DyHO2 [P21/m] was studied in PBEsol, where its conventional cell volume equals 86.59 Å³ and its number of atoms in the cell equals 8.
Al2In2P3As [R3m] was studied in PET-OMAD-S (machine-learned potential), where its conventional cell volume (hexagonal axes) equals 563.1 Å³ and its number of formula units Z equals 3.
Within LDA, In3Ga2PAs4 [Imm2] is found to have a conventional cell volume of 502.4 Å³ and a number of formula units Z of 2.
ZnCaAsF [P4/nmm] was studied in PBEsol, where its conventional cell volume (8 atoms) equals 135.8 Å³.
SnNiCa [P2_1/c] was studied in r2SCAN, where its conventional cell volume equals 269.2 Å³ and its number of formula units Z equals 4.
GaPd2LaSi [P4/nmm] was studied in r2SCAN, where its conventional cell volume (Z = 2) equals 189.2 Å³.
Within PBEsol, Hf3ON [R3m] is found to have a conventional cell volume (hexagonal axes) of 204.6 Å³ and a number of atoms in the cell of 15.
Within r2SCAN, Sr2Pt3InSn4 [P-4m2] is found to have a conventional cell volume (10 atoms) of 240.7 Å³.
Be2CdTe3 [Fdd2] was studied in r2SCAN+rVV10, where its conventional cell volume equals 2500 Å³ and its number of atoms in the cell equals 96.
HgMg2Te3 [Imm2] was studied in r2SCAN, where its conventional cell volume equals 411.6 Å³ and its number of atoms in the cell equals 12.
Within PBEsol, 3R-copper gallium oxide is found to have a conventional cell volume (hexagonal axes) of 130.7 Å³ and a number of formula units Z of 3.
Within r2SCAN+rVV10, Mg3TeSe2 [Cmc21] is found to have a conventional cell volume of 679.0 Å³ and a number of formula units Z of 4.
Within r2SCAN, V2BiYO8 [I-4] is found to have a conventional cell volume of 294.0 Å³ and a number of formula units Z of 2.
Mn6RuPd [Pm-3] was studied in MACE-MPA-0 (machine-learned potential) (remark: not the ground state), where its conventional cell volume equals 102.2 Å³ and its number of formula units Z equals 1.
GaAl2InSc2N6 [Pm] was studied in r2SCAN, where its conventional cell volume (12 atoms) equals 122.8 Å³.
RhIrAl2 [P4/mmm] was studied in PET-OMAD-S (machine-learned potential), where its conventional cell volume (Z = 1) equals 52.90 Å³.